Computed values

SrTaF7 (P21/m), (10-1) surface, ending in F over 2 F, F, Ta, Sr and 2 F, from the bulk band edges; r²SCAN; surface electron affinity χ: 3.6 eV
(2 1 0)-oriented cubic CdZn3Se4 surface (P-43m), Cd (out of CdZn) termination above Se, a half layer of Zn and Se, from the bulk band edges; r²SCAN; surface electron affinity χ: 3.9 eV
(1 1 1)-oriented orthorhombic CaCTeO5 surface (Pbca), O termination above 3 O, from the bulk band edges; r²SCAN; surface electron affinity χ: 2.1 eV
(0 0 1)-oriented monoclinic SrMo2O2(P2O7)2 surface (P21/c), O termination above O, P and O, from the bulk band edges; HSE; surface electron affinity χ: 5.1 eV